We ran r2SCAN+rVV10 on the (110) In8As7P surface in F-43m (In4As3P-terminated, with In4As4 beneath, from the bulk band edges) and found that its surface ionization energy is 5.12 eV. We ran r2SCAN meta-GGA on Ca2La2Mg3 in Cmmm and found that its energy of formation is -0.05 eV per atom. When CdZn4Te4S in I-4 is calculated with PET-MAD-S 1.6 (machine-learned potential), the lowest optical phonon at the zone centre (negative if imaginary) is 58.05 cm⁻¹. We ran r2SCAN+U on LiPb2NiO6 in P1 and found that its sizes of spin moments (with spin-orbit coupling, Ni) is 0.97 μB and its net spin moment (with spin-orbit coupling) is 1.00 μB per formula unit. We ran rev-vdW-DF2 on silicon ditelluride in I4/mcm and found that its theoretical band gap is 0.00 eV. We ran r2SCAN+U on Li3FeV4O12 in C2 and found that its largest atomic moment is 3.93 μB, its magnetisation is 0.00 T and its lead of parallel spins over the best other order is -29 meV per magnetic atom. We ran r2SCAN meta-GGA on CuInO(PO4) in Pnma and found that its mean spins with what they induce (Cu) is 1 μB. When Rh2Te in Pnma is calculated with r2SCAN meta-GGA, the electrons per atom (filled shells, Rh 4d) is 8.5, the band centre from the Fermi level (filled shells, Rh 4d) is -2.37 eV, the electrons per atom (filled shells, Te 5s) is 1.6, the band centre from the Fermi level (filled shells, Te 5s) is -13.35 eV, the electrons per atom (filled shells, Te 5p) is 3.8 and the band centre from the Fermi level (filled shells, Te 5p) is -5.73 eV. When Cs3LaI6 in P42/m is calculated with r2SCAN+rVV10, the bulk over shear modulus is 1.96, the longitudinal sound speed is 2.19 km/s, the transverse sound speed is 1.21 km/s, the mean sound speed is 1.34 km/s, the Debye temperature is 110 K and the minimum lattice thermal conductivity is 0.19 W/(m K). When Zr6Pd7Al16 in Fm-3m is calculated with r2SCAN meta-GGA, the bulk modulus is 141 GPa. We ran r2SCAN meta-GGA on Ru3AlB2 in Pmm2 and found that its density is 8.74 g/cm³, its energy above competing phases is 37 meV/atom, its cohesive energy is 6.25 eV/atom and its states at Fermi level is 0.30 per eV per atom. We ran PBE0 on the Ti-Ca pair (Ti_{Ga}–Ca_{Ga}) in monoclinic gallium oxide (remark: at or just beyond a band edge in HSE06) and found that its transition level above valence band (0/-1) is 4.61 eV and its transition level below conduction band (0/-1) is 0.30 eV. We ran r2SCAN+rVV10 on Sb–Te–Se glass (16 at.% Sb, 76 at.% Te and 8 at.% Se) (remark: a learned potential made the glass; its conductivities tend to be high) and found that its Cahill-Pohl minimum thermal conductivity at 300 K is 0.23 W/(m K), its Cahill-Pohl minimum thermal conductivity at high temperature is 0.23 W/(m K), its longitudinal speed of sound is 2.21 km/s and its transverse speed of sound is 1.15 km/s. We ran r2SCAN+rVV10 on AsO2 in P21/m and found that its mean Bader charge (As) is 2.40 e and its mean Bader charge (O) is -1.20 e. We ran r2SCAN meta-GGA on Ta4Mn2N in Fd-3m and found that its nearest neighbours (Ta–N) is 2.19 Å and its nearest neighbours (Ta–Mn) is 2.53 Å. When C11H17NO9Zn in P1 is calculated with r2SCAN+rVV10, the theoretical least direct gap is 3.44 eV. When Na-site Ca in RbNaS in P4/nmm (in the growth regime where the defect forms most readily) is calculated with r2SCAN+rVV10 with HSE06 band edges (remark: further charges may be stable), the formation energy with Fermi level at valence band top (charge +1) is -2.04 eV and the formation energy with Fermi level at valence band top (charge 0) is 1.35 eV. When a neutral Mn-on-Mo antisite in TaNbMoMn in F-43m (32-atom cell, from the pure elements) is calculated with PET-OMat-S (machine-learned potential), the defect formation energy is -0.15 eV. When Gd2SiCl2 in P-3m1 is calculated with r2SCAN+rVV10, the net moment is 0.00 μB per atom. We ran r2SCAN meta-GGA on TaNb(PO4)3 in R3c and found that its energy above hull is 0.0 meV/atom, its cohesive energy is 6.09 eV/atom, its density is 3.79 g/cm³ and its formation energy with spin-orbit coupling is -2.638 eV/atom. When YScTeS in R3m is calculated with r2SCAN meta-GGA, the bulk modulus is 81 GPa. We ran r2SCAN+rVV10 shifted to the HSE06 gap on TiTeO3F2 in P21/m and found that its refractive index at long wavelengths is 2.00, its electronic permittivity is 4.00, its refractive index at 589 nm is 2.06, its birefringence at long wavelengths is 0.209, its birefringence at 589 nm is 0.234 and its Abbe number is 23. When BaLaNiS3 in Cmcm is calculated with r2SCAN+rVV10, the bulk over shear modulus is 2.28, the longitudinal sound speed is 4.16 km/s, the transverse sound speed is 2.19 km/s, the mean sound speed is 2.45 km/s, the Debye temperature is 251 K and the minimum lattice thermal conductivity is 0.56 W/(m K). When the Zn-Zn pair (Zn_{Cu}–Zn_{Cu}) in cuprite (cuprous oxide) is calculated with HSE06 hybrid DFT, the binding energy (positive if they attract) (Fermi level at the valence band's top) is -0.36 eV, the binding energy (positive if they attract) (Fermi level at mid-gap) is 0.15 eV and the binding energy (positive if they attract) (between neutral defects) is 0.88 eV. We ran r2SCAN meta-GGA on CaHfGeO5 in P-1 (nonmagnetic calculation) and found that its density is 5.86 g/cm³ and its cohesive energy is 6.33 eV/atom. We ran r2SCAN+rVV10 on YBiS3 in P21/m and found that its mean phonon frequency (Y) is 141 cm-1, its mean phonon frequency (Bi) is 81 cm-1 and its mean phonon frequency (S) is 219 cm-1. We ran r2SCAN meta-GGA on Rh2FeIn in P4/mmm and found that its volume is 14.9 Å³ per atom. We ran HSE06 hybrid DFT on CaTcF6 in R-3 and found that its theoretical band gap is 4.54 eV. When Al on Ge's site in GeSi3 in P-4m2 is calculated with r2SCAN with HSE06 band edges, the transition level above valence band (0/-1) is 0.03 eV and the transition level below conduction band (0/-1) is 0.90 eV. When CsAg2I3 in Immm is calculated with SevenNet-0+D3(BJ) (machine-learned potential), the shear modulus (Hill average) is 6.00 GPa, the Young's modulus (Hill average) is 16.43 GPa, the Poisson's ratio (Hill average) is 0.370, the longitudinal speed of sound in a polycrystal is 2.306 km/s, the transverse speed of sound in a polycrystal is 1.047 km/s and the elastic Debye temperature is 105.5 K. When Nb5WMo6 in Immm is calculated with r2SCAN meta-GGA, the unscreened plasma energy of free electrons is 7.75 eV, the least unscreened plasma energy over polarisations is 7.48 eV, the lowest plasmon is 11.01 eV, the plasmonic quality −ε1/ε2 at 633 nm is 0.16, the sunlight absorbed by an opaque piece is 33 % and the daylight through a 10 nm film is 20 %. We ran r2SCAN with spin–orbit coupling on ZnAl2B28 in P1 (remark: The undoped crystal's own electrons and holes change the coefficient by 10 μV/K or more up to 10¹⁹ per cm³ at 900 K, and the second set's often at heavier doping and lower temperature too. Those values hang on the gap, and on giving electrons and holes the same relaxation time. r2SCAN usually makes a gap too narrow. HSE06 gives these bands a gap of 1.27 eV) and found that its undoped Seebeck coefficient (best conducting, 600 K) is 8 μV/K, its undoped Seebeck coefficient (best conducting, 900 K) is -8 μV/K, its undoped Seebeck coefficient (second, 600 K) is -168 μV/K, its undoped Seebeck coefficient (second, 900 K) is -143 μV/K, its undoped Seebeck coefficient (third, 600 K) is 93 μV/K and its undoped Seebeck coefficient (third, 900 K) is 92 μV/K.